{"formula": "InAg2LaF8", "sg": "P2/m, monoclinic", "xc": "r2SCAN", "convex hull distance ΔE_hull [meV atom⁻¹]": 71, "cohesion energy [eV atom⁻¹]": 4.36, "density ρ [g/cm3]": 5.87}
{"formula": "Sn2AuAg", "sg": "P21/m, monoclinic", "xc": "r2SCAN", "D(E_F) [per eV per atom]": 0.38}